Computed values

Task: estimate the MACE-MPA-0 (machine-learned potential) result for Ba2Bi2O5 (Ima2).
Answer: V/N 20.4 Å³/atom

Q: What does hybrid DFT (HSE06) give for a neutral Ga vacancy defect (Vac_Ga) (site 5 of 5) in Ga5AlNP5 (Pm) (24-atom supercell) (remark: doubtful: the moment doesn't fit the electron count, so bands are partly filled on this k-mesh)?
A: The computed ε(lowest unoccupied) − ε(highest occupied) is 0.000 eV, the total spin moment ms of the cell is 1.5 Bohr magnetons and the largest local magnetic moment (spin contribution) is 0.323 Bohr magnetons.

Q: What does HSE06+SOC give for Ag2HgSnS4 (I-42m)?
A: The S_undoped(600 K) is -552 μV K⁻¹ and the S_undoped(900 K) is -359 μV K⁻¹.

Task: estimate the hybrid DFT (HSE06) result for CrW2O6 (P3).
Answer: magnitude of the largest Cr magnetic moment within atomic spheres 2.55 Bohr magnetons and magnitude of the largest W magnetic moment within atomic spheres 0.91 Bohr magnetons